DFT results

- LuMoO4 (C2/c, monoclinic): the RPA on the spins' coupling (on r2SCAN+U's orbitals) lead of parallel spins by the RPA -4 meV per magnetic atom